r²SCAN with spin–orbit coupling predicts that Fe$_6$Rh$_5$Pt (space group P2/m, monoclinic) has a spin magnetisation of 1.83 T.

r²SCAN with spin–orbit coupling gives BaFeSi$_3$ (space group I4mm, tetragonal) a spin magnetisation of 0.23 T.

r²SCAN with spin–orbit coupling gives Hf$_2$VPt$_9$ (space group P4/mmm, tetragonal) a spin magnetisation of 0.10 T.

r²SCAN with spin–orbit coupling predicts that Sc$_6$Co$_5$Al (space group Immm, orthorhombic) has a spin magnetisation of 0.15 T.

r²SCAN with spin–orbit coupling predicts that Fe$_5$As (space group C2/m, monoclinic) has a spin magnetisation of 2.12 T.

r²SCAN with spin–orbit coupling gives Cr$_3$SeI$_6$Br (space group P3m1, trigonal) a spin magnetisation of 0.31 T.